HSE06 predicts that type-B CoSi2(111)/Si(111) interface with boron substituted for silicon (1.95×10¹⁴ per cm²) (remark: another sort of site lies lower; the Fermi level reaches a band edge; a lone dopant may differ; an idealized interface; the same calculation in r2SCAN failed its lab check) has a change in the conduction-band Schottky barrier with dopant segregation (doped − undoped) of 0.45 eV.

HSE06 gives silver contact on GaAs, Ag(110)/GaAs(110), with carbon on the arsenic site at the interface (2.2×10¹⁴ per cm²) (remark: a lone dopant may differ; an idealized interface; the same calculation in r2SCAN failed its lab check on Si and Ge) a change in the conduction-band Schottky barrier with dopant segregation (doped − undoped) of 0.24 eV.